PBEsol gives CdAlBiTe (R3m) a cell volume (hexagonal axes, 12 atoms) of 393.5 Å³.